Computed values

With r2SCAN+rVV10, we obtain for CuInHfTe3 (space group Pnma) a nearest neighbours (Cu–Te) of 2.63 Å, a nearest neighbours (Hf–Te) of 2.79 Å and a nearest neighbours (In–Te) of 3.29 Å. With r²SCAN, we obtain for tetragonal Sr2PdCuN (space group P4/mmm) a nearest neighbours (Cu–N) of 1.85 Å, a nearest neighbours (Sr–N) of 2.65 Å and a nearest neighbours (Sr–Pd) of 3.23 Å. Calculations on trigonal KGaAsH (space group P3m1) with r²SCAN yield a nearest neighbours (Ga–H) of 1.63 Å, a nearest neighbours (Ga–As) of 2.48 Å and a nearest neighbours (K–H) of 2.57 Å. With r2SCAN+U, we obtain for orthorhombic Mg14FeCrO16 (space group Pmmm) a nearest neighbours (Mg–O) of 2.01 Å, a nearest neighbours (Cr–O) of 2.05 Å and a nearest neighbours (Fe–O) of 2.10 Å. Calculations on orthorhombic ordered Ba0.75Ca0.25Se (space group Cmmm) with r2SCAN+rVV10 yield a nearest neighbours (Ca–Se) of 3.10 Å and a nearest neighbours (Ba–Se) of 3.23 Å. With r²SCAN, we obtain for cubic Zr3Al2N (space group P4132) a nearest neighbours (Zr–N) of 2.30 Å and a nearest neighbours (Al–Al) of 2.72 Å. With r2SCAN+rVV10, we obtain for Rb3Ba2USe6 (space group C2/m) a nearest neighbours (U–Se) of 2.79 Å, a nearest neighbours (Ba–Se) of 3.25 Å and a nearest neighbours (Rb–Se) of 3.38 Å. With r2SCAN+rVV10, we obtain for GeSb4Te4 (space group P-3m1) a nearest neighbours (Sb–Sb) of 2.91 Å, a nearest neighbours (Ge–Te) of 2.98 Å and a nearest neighbours (Sb–Te) of 3.00 Å.